Formula	System	Theory	Static permittivity, as AMSET was given it	Polar phonon's effective energy [meV]
chalcopyrite SnMgAs₂	temperature: 600, bands: hse06, carriers: electrons, doping: 19	phonons at Γ and the response to a field (r2SCAN+rVV10)	12.0	31